crystal; symmetry; functional; result
HgPSe3; C2/m; PBE+D3(BJ); "volume of the conventional unit cell 501.4 Å³; number of formula units Z 4"
In3N2PSc6; C2/m; r2SCAN+D3(BJ); "volume of the conventional unit cell 440.0 Å³; number of atoms in the cell 24"
Al3InP4; I4/mmm; r2SCAN-L; volume of the conventional unit cell (16 atoms) 277.4 Å³
Cu2MnSn2Ti; P3m1; r2SCAN meta-GGA; "volume of the conventional unit cell 103.7 Å³; number of atoms in the cell 6"
MoSnSb; P4/mbm; r2SCAN meta-GGA; "volume of the conventional unit cell (Z = 4) 249.1 Å³; volume per atom 20.76 Å³"
K2CaCl4; C2/m; MACE-MPA-0 (machine-learned potential); "volume of the conventional unit cell 418.6 Å³; number of atoms in the cell 14"
Ca2SbSn; Amm2; DFT-LDA; "volume of the conventional unit cell (8 atoms) 223.5 Å³; volume per atom 27.94 Å³"
In6MoO12; R-3; MS1; volume of the conventional unit cell (hexagonal axes, 57 atoms) 713.0 Å³